DFT results

crystal; symmetry; case; method; theoretical VBM–CBM gap [eV]
tetragonal LaNbSe₄; I4̄2m; -; r2SCAN+rVV10; 0.43
monoclinic Ag₂Cs₂Te₄U; C2/m; -; HSE06 hybrid DFT; 1.19
ZrSn2S4Se2; Cm; +1.5% biaxial strain in the (010) plane; r2SCAN50; 3.27
monoclinic ordered InSe₀.₂₅S₀.₇₅; Cc; -; HSE06 hybrid DFT; 2.25
NbMoPt4; Pmmm; -; HSE06 hybrid DFT; 0.00
cubic K₃SbTe₄; I4̄3m; -; r2SCAN+rVV10; 0.55
Ag2MnInSe4; I-4; -; r2SCAN+rVV10; 0.00
orthorhombic AlAsGa₆Sb₆; Imm2; -; HISS; 1.33
triclinic C₇H₁₄N₄OS; P1̄; -; r2SCAN+rVV10; 2.79
KZnInF6; P-31c; -; HSE06 hybrid DFT; 6.76
trigonal Mg₂Sb₂Zn; P3m1; -; DFT (PBEsol); 0.00
Hg2ZnSb2; P3m1; +0.5% biaxial strain in the (0001) plane; HSE06 hybrid DFT; 0.00
rhombohedral Mg₃O₈Ta₂; R3̄m; -; r2SCAN meta-GGA; 5.11
monoclinic S₃V; P2₁/m; -; GW (G0W0@r2SCAN); 0.84
monoclinic AcCeCs₂Se₄; P2/m; -; r2SCAN+rVV10; 1.08
tetragonal GaMoSb; I4mm; on the lattice of MoAlSb; TM; 0.00
RbBa4Sb3O; I4/mcm; -; HSE06 hybrid DFT; 1.56
tetragonal Pt₂RuZn; P4/mmm; -; r2SCAN meta-GGA; 0.00
monoclinic AlAsIn₂P₂; Cm; -; WC; 0.81
VRu2Zn; Fm-3m; at 10 GPa; r2SCAN-L; 0.00
L12 Fe₃Ga; -; -2.25% uniaxial strain along [111]; LDA (VWN); 0.00
tetragonal zirconium diphosphide; I4/mcm; -; r2SCAN meta-GGA; 0.00
tetragonal BeTe₂Zn; I4̄2d; -; HSE06+D3; 2.68
orthorhombic Cd₃Hg₂S₄Se; Imm2; -; HSE06 hybrid DFT; 0.00
L12 CrPt₃; -; -; r2SCAN meta-GGA; 0.00
triclinic F₆KMn; P1̄; -; r2SCAN+U; 0.16
orthorhombic Ir₂Mg₂Ti; Cmmm; -; r2SCAN meta-GGA; 0.00
Zr5TiN6; C2/m; -; HSE06 hybrid DFT; 0.00
monoclinic HgI₈Mg₄; C2/m; -; r2SCAN+rVV10; 3.47
InGa4Al2Sb7; R3m; -; r2SCAN meta-GGA; 0.22
LiPd2Au9; P-3m1; -; HSE06 hybrid DFT; 0.00
LiCd2CrF8; Cmmm; -; HSE06 hybrid DFT; 5.27